First-principles data

chalcopyrite AlAgTe$_{2}$ was studied in HSEsol, where its volume of the conventional unit cell equals 476.3 Å³ and its number of formula units Z equals 4. BaCoNi3O8 (R-3m) was studied in r2SCAN meta-GGA, where its volume of the conventional unit cell (hexagonal axes) equals 511.8 Å³ and its number of formula units Z equals 3.